formula  space group  method  result
VCo$_{3}$Al$_{2}$ intermetallic  No. 123  PET-OMat-S (machine-learned potential)  unit cell volume (6 atoms) 70.90 Å³
Mn$_{2}$Pd$_{3}$Pt$_{2}$ intermetallic  No. 12  r²SCAN  unit cell volume 209.0 Å³; number of formula units Z 2